Calculated properties

[r2SCAN] LaPt5Ge2 (Immm): mean atoms-in-molecules (AIM) basin volume for La = 20.3 Å^3, mean atoms-in-molecules (AIM) basin volume for Pt = 19.3 Å^3, mean atoms-in-molecules (AIM) basin volume for Ge = 12.6 Å^3
[r2SCAN] Rb₂InH₅ (P4/mmm, tetragonal): lowest zone-centre optic mode frequency (negative when imaginary) = 54.50 cm^-1